With DFT (r2SCAN), we obtain for CuCoZr4As2 in Pm a ρλ along the worst axis of 67.4 ×10⁻¹⁶ Ω m². Calculations on Zr5Hf4Mg in P4/mmm with DFT (r2SCAN) yield a ρλ along the worst axis of 28.2 ×10⁻¹⁶ Ω m². Calculations on Ca2MgCu3 in P63/mmc with DFT (r2SCAN) yield a ρλ along the worst axis of 13.2 ×10⁻¹⁶ Ω m². Calculations on NaPd2Ge2 in I4/mmm with DFT (r2SCAN) yield a ρλ along the worst axis of 13.6 ×10⁻¹⁶ Ω m². With DFT (r2SCAN), we obtain for GaInPt2Mg4 in P-6m2 a ρλ along the worst axis of 25.6 ×10⁻¹⁶ Ω m². With r2SCAN+rVV10, we obtain for Ba4AsP2 in I-42d a ρλ along the worst axis of 53.1 ×10⁻¹⁶ Ω m² and a current spin polarisation P of -21 %. With r2SCAN+U, we obtain for Ag3Ni3PtO8 in C2/m a ρλ along the worst axis of 50.8 ×10⁻¹⁶ Ω m² and a current spin polarisation P of 100 %. Calculations on Ru4Hf3Mg in P4/mmm with DFT (r2SCAN) yield a ρλ along the worst axis of 13.5 ×10⁻¹⁶ Ω m². Calculations on IrYC2 in Amm2 with DFT (r2SCAN) yield a ρλ along the worst axis of 41.2 ×10⁻¹⁶ Ω m². Calculations on Al4NiCe in Cmcm with DFT (r2SCAN) yield a ρλ along the worst axis of 32.5 ×10⁻¹⁶ Ω m². With DFT (r2SCAN), we obtain for HfZrAuN in Cmcm a ρλ along the worst axis of 48.2 ×10⁻¹⁶ Ω m². Calculations on Y8PtSe3S4 in R-3m with DFT (r2SCAN) yield a ρλ along the worst axis of 44.8 ×10⁻¹⁶ Ω m². Calculations on IrRuYbGe2 in I-4m2 with DFT (r2SCAN) yield a ρλ along the worst axis of 21.1 ×10⁻¹⁶ Ω m² and a current spin polarisation P of 40 %. With DFT (r2SCAN), we obtain for ZnNiNb2 in P4/mmm a ρλ along the worst axis of 16.1 ×10⁻¹⁶ Ω m². With DFT (r2SCAN), we obtain for Ga4Mg7 in P-6m2 a ρλ along the worst axis of 24.8 ×10⁻¹⁶ Ω m². Calculations on GaPt2Sc4 in R-3m with DFT (r2SCAN) yield a ρλ along the worst axis of 24.9 ×10⁻¹⁶ Ω m². Calculations on Ni2Nb9S6 in P-62m with DFT (r2SCAN) yield a ρλ along the worst axis of 126 ×10⁻¹⁶ Ω m². Calculations on AlCrMo in I4mm with DFT (r2SCAN) yield a ρλ along the worst axis of 35.2 ×10⁻¹⁶ Ω m². With DFT (r2SCAN), we obtain for Pt2CuZn4 in P21/c a ρλ along the worst axis of 20.3 ×10⁻¹⁶ Ω m². With DFT (r2SCAN), we obtain for Y3Zn4Sn4 in Immm a ρλ along the worst axis of 29.3 ×10⁻¹⁶ Ω m². With DFT (r2SCAN), we obtain for Pt4Sc5Ge6 in Immm a ρλ along the worst axis of 59.6 ×10⁻¹⁶ Ω m². With DFT (r2SCAN), we obtain for AlGaFe in Pmmm a ρλ along the worst axis of 117 ×10⁻¹⁶ Ω m². Calculations on GaRh4ZrMg2 in P4/mmm with DFT (r2SCAN) yield a ρλ along the worst axis of 22.7 ×10⁻¹⁶ Ω m². Calculations on InPtSr3 in C2/m with DFT (r2SCAN) yield a ρλ along the worst axis of 50.6 ×10⁻¹⁶ Ω m². Calculations on ZnPt2Rh in P4/mmm with DFT (r2SCAN) yield a ρλ along the worst axis of 25.4 ×10⁻¹⁶ Ω m². With DFT (r2SCAN), we obtain for Co3ScSi2 in C2/m a ρλ along the worst axis of 48.7 ×10⁻¹⁶ Ω m² and a current spin polarisation P of 41 %. Calculations on Sr2IrCu3Sn4 in P-4m2 with DFT (r2SCAN) yield a ρλ along the worst axis of 69.1 ×10⁻¹⁶ Ω m². With r2SCAN+rVV10, we obtain for Pt2Sr3Sb3 in Cmcm a ρλ along the worst axis of 55.3 ×10⁻¹⁶ Ω m². With DFT (r2SCAN), we obtain for Ca2GaAl in Cmcm a ρλ along the worst axis of 26.4 ×10⁻¹⁶ Ω m². Calculations on Ag2LaGeSi in I4mm with DFT (r2SCAN) yield a ρλ along the worst axis of 22.0 ×10⁻¹⁶ Ω m². With DFT (r2SCAN), we obtain for CuPdSrSbAs in P4/nmm a ρλ along the worst axis of 54.1 ×10⁻¹⁶ Ω m². Calculations on Zr3SnCN in P-3m1 with DFT (r2SCAN) yield a ρλ along the worst axis of 75.7 ×10⁻¹⁶ Ω m².